First-principles data

Compound  Symmetry  Method  Remark  Total magnetization [μB per formula unit]
γ′-Fe4N  Pm-3m  revPBE+D3  -  9.9
Mn9O13Zn2  P-1  r²SCAN+U  -  0.00
Cu2MgO4  I41/a  r²SCAN+rVV10  -  0.00
CoNi  Imma  BLYP  another spin order may be lower  2.25
cobalt monogermanide  P21/c  r²SCAN  -  0.00
Cu3Ga2In3P2S6  Cm  r²SCAN+rVV10  -  0.00
lithium orthovanadate  P-43n  r²SCAN+U  -  0.00
Hg2O7Ta2  C2/c  HSE06  -  0.00
InNi4Zr  F-43m  r²SCAN  the magnetic order is undecided  0.21
scandium aluminate  R3c  r²SCAN  -  0.00
Li2O  Fm-3m  PBEsol  -  0.00
spinel MgO4Rh2  -  r²SCAN  -  0.00
Fe2RhIr  Fm-3m  r²SCAN  -  0.00
Bi2Cu2O5  Pbcn  r²SCAN+rVV10  -  0.00
Al2Ir3Ti  P4/mmm  r²SCAN  -  0.00
IrO5W  I4mm  PBEsol  doubtful; another spin order may be lower  2.06
lithium tantalate  Pnma  r²SCAN  -  0.00
copper metasilicate  C2/c  rev-vdW-DF2  -  0.00
B2CeInO6  R-3  HSE06  the magnetic order is undecided  1.0
FeO8Sn2Ta  Immm  HSEsol  not the ground state  5.00
CaGeN2  P212121  r²SCAN  -  0.00
La2N6ThV2  I4/mmm  PBEsol  -  0.00
CuNiPd2  P4/mmm  r²SCAN  -  1.41
Cu3Pd(P2O7)2  P-1  r²SCAN+rVV10  -  0.00